| Compound | Space group | Method | Result |
|---|---|---|---|
| ScIrAl5 | P4/mmm, #123 | DFT (r2SCAN) | elastic modulus c11 237 GPa; elastic modulus c12 35.9 GPa; elastic modulus c13 68.5 GPa; elastic modulus c33 208 GPa; elastic modulus c44 80.1 GPa; elastic modulus c66 50.3 GPa |
| Cu5Sn | C2, #5 | DFT (r2SCAN) | elastic modulus c11 170 GPa; elastic modulus c12 143 GPa; elastic modulus c13 94.4 GPa; elastic modulus c22 174 GPa; elastic modulus c23 92.7 GPa; elastic modulus c33 239 GPa |
| Sn5Se6 | C2/m, #12 | r2SCAN+rVV10 | elastic modulus c46 12.1 GPa |
| YbZnPb | P63mc | DFT (r2SCAN) | elastic modulus c11 99.3 GPa; elastic modulus c12 45.2 GPa; elastic modulus c13 28.4 GPa; elastic modulus c33 73.2 GPa; elastic modulus c44 45.1 GPa |